Calculated properties

[vdW-DF2] monoclinic copper germanium sulfide: volume of the conventional unit cell (24 atoms) = 501.8 Å³
[PBEsol] Co2Pt5Ni3 (C2/m): unit cell volume = 258.0 Å³, number of atoms in the cell = 20, volume per atom = 12.90 Å³